{"compound": "Ag5Al3Sb4", "space_group": "Pmm2", "method": "PET-MAD-S 1.6 (machine-learned potential)", "cell volume V [Å³]": 252.7, "number of formula units Z": 1}
{"compound": "FeOCl-type ZrNI", "method": "r²SCAN", "cell volume V (Z = 2) [Å³]": 151.6}
{"compound": "ordered NaInSe0.5Te1.5", "space_group": "C2", "method": "r²SCAN", "cell volume V (16 atoms) [Å³]": 578.4, "volume per atom [Å³]": 36.15}
{"compound": "PbSi2Ge3", "space_group": "Imm2", "method": "GGA-PBEsol", "cell volume V [Å³]": 290.2, "number of atoms in the cell": 12}
{"compound": "FeCoPt2", "space_group": "F-43m", "method": "PET-OMat-S (machine-learned potential)", "cell volume V (Z = 4) [Å³]": 226.3}
{"compound": "U4C2N", "space_group": "R-3m", "method": "r²SCAN", "cell volume V (hexagonal axes, 21 atoms) [Å³]": 328.9}
{"compound": "In3AlPAs3", "space_group": "R3m", "method": "r²SCAN", "cell volume V (hexagonal axes) [Å³]": 631.9, "number of formula units Z": 3}
{"compound": "Th3P4-type La3S4", "method": "r2SCAN+D3", "cell volume V (28 atoms) [Å³]": 660.2, "volume per atom [Å³]": 23.58}
{"compound": "Zr2TlC MAX phase", "method": "r²SCAN", "cell volume V (Z = 2) [Å³]": 148.4}
{"compound": "BiAl3O6", "space_group": "Cm", "method": "GGA-PBEsol", "cell volume V (20 atoms) [Å³]": 228.9}
{"compound": "K2O2", "space_group": "Cmce", "method": "r2SCANh", "cell volume V (16 atoms) [Å³]": 298.7}
{"compound": "ErSF", "space_group": "P4/nmm", "method": "GGA-PBE", "cell volume V [Å³]": 95.64, "number of formula units Z": 2}
{"compound": "CsZn4As3", "space_group": "P4/mmm", "method": "HSE06", "cell volume V (Z = 1) [Å³]": 190.2}
{"compound": "Cu3O4", "space_group": "Pnnm", "method": "r²SCAN", "cell volume V (Z = 2) [Å³]": 158.1}
{"compound": "Hf6ZnBi2", "space_group": "P-62m", "method": "GGA-PBEsol", "cell volume V [Å³]": 192.1, "number of formula units Z": 1, "volume per atom [Å³]": 21.35}
{"compound": "Ca2Al2Se5", "space_group": "Ima2", "method": "HSE06", "cell volume V [Å³]": 884.1, "number of formula units Z": 4}